With rev-vdW-DF2, we obtain for V2NP [R-3m, No. 166] a cell volume V (hexagonal axes) of 133.1 Å³ and a number of atoms in the cell of 12.
With DFT (r2SCAN), we obtain for the Ta-Ni-Be compound Ta2NiBe3 [R-3m, No. 166] a cell volume V (hexagonal axes, 18 atoms) of 210.6 Å³ and a volume per atom of 11.70 Å³.
With DFT (r2SCAN), we obtain for TmMn6Ga2Sn4 [P6/mmm] a cell volume V of 234.0 Å³, a number of atoms in the cell of 13 and a volume per atom of 18.00 Å³.
Calculations on LiLuS2 (lithium lutetium sulfide) [R-3m, No. 166] with DFT (r2SCAN) yield a cell volume V (hexagonal axes) of 232.8 Å³ and a number of atoms in the cell of 12.
Calculations on BaIBr (barium bromide iodide) [P3m1, No. 156] with rev-vdW-DF2 yield a cell volume V of 135.9 Å³ and a number of atoms in the cell of 3.
Calculations on the Li-Hg-Bi compound LiHgBi [F-43m, No. 216] with DFT (r2SCAN) yield a cell volume V (Z = 4) of 317.3 Å³ and a volume per atom of 26.44 Å³.
Calculations on the Ru-Rh-Ti compound RuRh4Ti5 [P4/mmm, No. 123] with OFR2 yield a cell volume V of 145.0 Å³, a number of formula units Z of 1 and a volume per atom of 14.50 Å³.
Calculations on YSc3O6 (yttrium scandium oxide) [R-3, No. 148] with rSCAN yield a cell volume V (hexagonal axes) of 394.7 Å³ and a number of formula units Z of 3.
Calculations on the Ti-Ta-Mo-Cu compound Ti6TaMoCu4 [I4/mmm, No. 139] with HSEsol yield a cell volume V of 355.0 Å³ and a number of formula units Z of 2.
With OFR2, we obtain for Ni4HfSi3 [Cmm2] a cell volume V (16 atoms) of 206.1 Å³.
With DFT (PBEsol), we obtain for the Sc-Rh-Zn-Cd compound ScRhZn3Cd [R3m, No. 160] a cell volume V (hexagonal axes, 18 atoms) of 275.6 Å³ and a volume per atom of 15.31 Å³.
Calculations on YLuC3N6 [Cm] with DFT (PBEsol) yield a cell volume V of 267.6 Å³ and a number of atoms in the cell of 22.
Calculations on MoGaB4 [Immm] with BEEF-vdW yield a cell volume V (12 atoms) of 109.2 Å³.
Calculations on Ni2GeSi [Pmc21, No. 26] with MACE-MPA-0 (machine-learned potential) yield a cell volume V of 102.9 Å³, a number of formula units Z of 2 and a volume per atom of 12.87 Å³.
Calculations on Mg2Tm Laves phase with DFT (r2SCAN) yield a cell volume V of 301.2 Å³ and a number of formula units Z of 4.
Calculations on MgHgSe2 (magnesium mercury selenide) [P3m1, No. 156] with DFT (PBEsol) yield a cell volume V of 109.6 Å³ and a number of formula units Z of 1.